When ZnCdO2 (space group Cm) is calculated with PET-MAD-S 1.6+D3(BJ) (machine-learned potential), the cell volume is 109.9 Å³, the number of formula units Z is 2 and the volume per atom is 13.74 Å³.
When Rb2Be3C4N8 (space group C222) is calculated with r2SCAN, the cell volume (34 atoms) is 492.3 Å³.
When TaWInC (space group P-6m2) is calculated with AM05, the cell volume is 118.8 Å³ and the number of formula units Z is 2.
We ran PET-OMAD-S (machine-learned potential) on CdZn4SSe4 (space group Imm2) and found that its cell volume (20 atoms) is 455.1 Å³.
We ran r2SCAN on KGeBi (space group R3m) and found that its cell volume (hexagonal axes, 9 atoms) is 307.3 Å³.
When Bi5Tl3Sr2 (space group Cmmm) is calculated with r2SCAN, the cell volume (20 atoms) is 643.8 Å³ and the volume per atom is 32.19 Å³.
When PbTiBa2O6 (space group Fm-3m) is calculated with SevenNet-l3i5 (machine-learned potential), the cell volume (40 atoms) is 589.5 Å³.
When ZrNi4Cd (space group F-43m) is calculated with r2SCAN, the cell volume (Z = 4) is 319.0 Å³.
When Zn2Pt2Ru5Cu (space group C2) is calculated with PET-OMAD-S (machine-learned potential), the cell volume is 269.8 Å³ and the number of atoms in the cell is 20.
When Au2WTi5 (space group P-4m2) is calculated with LDA, the cell volume is 123.9 Å³ and the number of atoms in the cell is 8.
When In2B3N4As (space group Imm2) is calculated with r²SCAN+D3(BJ), the cell volume is 229.2 Å³ and the number of atoms in the cell is 20.
We ran r²SCANh on LaSc24In7S48 (space group R3) and found that its cell volume (hexagonal axes) is 5174 Å³ and its number of atoms in the cell is 240.
When AuYNa2Cl6 (space group Fm-3m) is calculated with PBE, the cell volume (40 atoms) is 1206 Å³.
When AuLiO2 (space group Pmna) is calculated with PBE, the cell volume (8 atoms) is 98.72 Å³ and the volume per atom is 12.34 Å³.
We ran PET-OMAD-S+D3(BJ) (machine-learned potential) on PtPdS4Cl4 (space group P-1) and found that its cell volume is 191.7 Å³, its number of atoms in the cell is 10 and its volume per atom is 19.17 Å³.
When Cu2TeF6 (space group R-3) is calculated with PET-MAD-S 1.6+D3(BJ) (machine-learned potential), the cell volume (hexagonal axes, 27 atoms) is 327.8 Å³.
We ran r²SCAN+rVV10 on WTaZnN3 (space group R3m) and found that its cell volume (hexagonal axes, Z = 3) is 189.0 Å³.
When Fe2Ge3O8 (space group P4332) is calculated with HSE06, the cell volume (Z = 4) is 571.0 Å³.
When AlPdSr (space group P-62m) is calculated with AM05, the cell volume is 196.3 Å³, the number of formula units Z is 3 and the volume per atom is 21.81 Å³.
When InGaSeTe (space group P3m1) is calculated with PET-MAD-S 1.6+D3(BJ) (machine-learned potential), the cell volume is 238.2 Å³ and the number of formula units Z is 2.
When Ba2Ga(OH)7 (space group C2/c) is calculated with r2SCAN, the cell volume (Z = 4) is 741.9 Å³.
When Pb2CoSbO6 (space group Fm-3m) is calculated with r2SCAN (remark: doubtful: the cells may be in different spin or electronic states, so their differences needn't come from the stated change), the cell volume (Z = 4) is 502.8 Å³.
We ran r2SCAN on NiIr2O6 (space group P321) and found that its cell volume (27 atoms) is 268.4 Å³.
When Pd2HfO6 (space group Pnnm) is calculated with r2SCAN, the cell volume is 201.2 Å³, the number of formula units Z is 2 and the volume per atom is 11.18 Å³.
We ran rigid-ion Morse (force field) on strontium scandate (space group Fd-3m) and found that its cell volume is 806.1 Å³ and its number of atoms in the cell is 56.
We ran PET-OMAD-S (machine-learned potential) on Mo2ScB4 (space group Immm) and found that its cell volume is 137.4 Å³ and its number of atoms in the cell is 14.
When Mg4AlNbO8 (space group I-4) is calculated with MACE-MPA-0+D3(BJ) (machine-learned potential), the cell volume (28 atoms) is 357.6 Å³.
We ran r²SCAN+rVV10 on RbLaSiC4N8 (space group I-4) and found that its cell volume is 479.7 Å³, its number of formula units Z is 2 and its volume per atom is 15.99 Å³.
We ran PET-OMAD-S (machine-learned potential) on LiYSe2 (space group R-3m) and found that its cell volume (hexagonal axes, Z = 3) is 266.6 Å³ and its volume per atom is 22.22 Å³.
When Ir4MgCa (space group F-43m) is calculated with r2SCAN, the cell volume is 409.7 Å³ and the number of formula units Z is 4.
When IrCo3Si2P2 (space group P21) is calculated with r2SCAN, the cell volume is 193.3 Å³ and the number of atoms in the cell is 16.
When ZnRu5Y2B2 (space group P4/mbm) is calculated with r2SCAN, the cell volume is 280.2 Å³ and the number of formula units Z is 2.